Within r2SCAN shifted to the HSE06 gap, protactinium tetrafluoride (PaF$_{4}$) (P-42$_{1}$c) is found to have a refractive index at 589 nm (E ⊥ c) of 1.66 and a refractive index for 589 nm light polarised parallel to the c-axis of 1.69. PtSe$_{2}$Cl$_{2}$ (C2/m) was studied in r2SCAN+rVV10 shifted to the HSE06 gap, where its refractive index n at 22° from [100] (λ = 589 nm) equals 2.96, its n (E ∥ b, λ = 589 nm) equals 5.28 and its refractive index at 589 nm at 13° to the c axis equals 5.22. Experimentally, Y2O3 (bixbyite, Ia-3) has a refractive index of 1.91 (at 589 nm). yttrium oxide (Y$_{2}$O$_{3}$) (P2$_{1}$/m) was studied in r2SCAN shifted to the HSE06 gap, where its refractive index at 589 nm at 3° to the c axis equals 1.94, its RI at 589 nm (almost normal to the bc plane) equals 1.97 and its n (E ∥ b, λ = 589 nm) equals 1.98. Within r2SCAN shifted to the HSE06 gap, ZnLiNaH$_{4}$ (Cmcm) is found to have an a-axis refractive index at 589 nm of 1.84, a n (E ∥ b, λ = 589 nm) of 1.84 and a refractive index for 589 nm light polarised parallel to the c-axis of 1.82. Within r2SCAN shifted to the HSE06 gap, IrU$_{3}$Rb$_{2}$O$_{12}$ (R-3m) is found to have a refractive index at 589 nm (E ⊥ c) of 2.45 and a refractive index for 589 nm light polarised parallel to the c-axis of 2.46. ZnAlAsSe (R3m) was studied in r2SCAN shifted to the HSE06 gap, where its refractive index at 589 nm (E ⊥ c) equals 2.84 and its refractive index for 589 nm light polarised parallel to the c-axis equals 2.87. CuCeOSe (P4/nmm) was studied in r2SCAN shifted to the HSE06 gap, where its refractive index at 589 nm (E ⊥ c) equals 2.61 and its refractive index for 589 nm light polarised parallel to the c-axis equals 2.54. Within r2SCAN+rVV10 shifted to the HSE06 gap, CaTlSBr (R3m) is found to have a refractive index at 589 nm (E ⊥ c) of 2.33 and a refractive index for 589 nm light polarised parallel to the c-axis of 2.36. PtK$_{2}$ICl$_{3}$ (Amm2) was studied in r2SCAN+rVV10 shifted to the HSE06 gap, where its a-axis refractive index at 589 nm equals 1.74, its n (E ∥ b, λ = 589 nm) equals 1.94 and its refractive index for 589 nm light polarised parallel to the c-axis equals 2.03. Within r2SCAN+rVV10 shifted to the HSE06 gap, PmHICl (R3m) is found to have a refractive index at 589 nm (E ⊥ c) of 2.27 and a refractive index for 589 nm light polarised parallel to the c-axis of 2.17. C$_{4}$H$_{8}$BF$_{4}$LiO (P2$_{1}$/c) was studied in r2SCAN+rVV10 shifted to the HSE06 gap, where its refractive index n at 12° from [100] (λ = 589 nm) equals 1.45, its refractive index at 589 nm at 32° to the c axis equals 1.46 and its n (E ∥ b, λ = 589 nm) equals 1.47. MnP$_{2}$O$_{7}$ (P-1) was studied in r2SCAN+U shifted to the HSE06 gap, where its RI at 589 nm (vibration direction 30° from b) equals 1.89, its refractive index at 589 nm at 53° to the c axis equals 1.98 and its refractive index n at 13° from [100] (λ = 589 nm) equals 1.99. Within r2SCAN+U shifted to the HSE06 gap, Ni$_{2}$LiAtO$_{6}$ (R3) is found to have a refractive index at 589 nm (E ⊥ c) of 2.75 and a refractive index for 589 nm light polarised parallel to the c-axis of 2.67. Ga$_{2}$Ba$_{3}$As$_{4}$ (C2/c) was studied in r2SCAN+rVV10 shifted to the HSE06 gap, where its refractive index n at 43° from [100] (λ = 589 nm) equals 3.84, its refractive index at 589 nm at 39° to the c axis equals 4.01 and its n (E ∥ b, λ = 589 nm) equals 4.21. ScSr$_{2}$O$_{3}$I (P4/nmm) was studied in r2SCAN shifted to the HSE06 gap with spin–orbit coupling, where its refractive index at 589 nm (E ⊥ c) equals 2.00 and its refractive index for 589 nm light polarised parallel to the c-axis equals 2.03. SrBaCl$_{2}$F$_{2}$ (P4mm) was studied in r2SCAN shifted to the HSE06 gap, where its refractive index at 589 nm (E ⊥ c) equals 1.70 and its refractive index for 589 nm light polarised parallel to the c-axis equals 1.69.